Simulation summary

According to r²SCAN, CaAuGaAl (Cmc21) has an Im ε$_{inter}$ at ħω = 3 eV of 16 and an Im ε$_{inter}$ at ħω = 5 eV of 5.0.
At the r2SCAN shifted to the HSE06 gap level, BeLiP (#129) shows a calculated E$_{onset}$ − E$_g$ of 1.27 eV, an absorption threshold for vertical transitions at α = 10 μm⁻¹ of 3.87 eV, a direct absorption coefficient at 589 nm of 0.00 per μm and a photovoltaic efficiency limit of a 0.5 μm film from direct optical transitions of 3.5 %.